formula & symmetry & case & theory & remark & photon energy at which absorption reaches 1 per μm [eV] \\
\hline
wurtzite AlN & - & - & r2SCAN with independent particles and HSE06's gap, where absorption reaches 1 per μm & - & 5.69 \\
triclinic NbCuO$_{3}$F & P-1 & - & r2SCAN+U with independent particles and r2SCAN+U's gap, where absorption reaches 1 per μm & by direct transitions alone, 0.09 eV above the indirect gap & 2.63 \\
LiYVWO6 & P42/n & - & r2SCAN+U with independent particles and r2SCAN+U's gap, where absorption reaches 1 per μm & by direct transitions alone, 0.17 eV above the indirect gap & 1.35 \\
monoclinic NaSbS$_{2}$ & C2/m & - & r2SCAN with independent particles and HSE06's gap, where absorption reaches 1 per μm & - & 0.64 \\
Ba2HfO4 & I4/mmm & gap: HSE06, wavelength: 589, thickness: 500 & r2SCAN with independent particles and HSE06's gap, where absorption reaches 1 per μm & by direct transitions alone, 0.41 eV above the indirect gap & 5.26 \\
orthorhombic CdGeTe$_{2}$ & Pnma & - & r2SCAN+rVV10 with independent particles and HSE06's gap, where absorption reaches 1 per μm & by direct transitions alone, 0.18 eV above the indirect gap & 1.99 \\